Calculated properties

| formula | symmetry | functional | incompressibility [GPa] |
|---|---|---|---|
| Cu6ZrSi2 | P4/mmm, no. 123 | r2SCAN meta-GGA | 157 |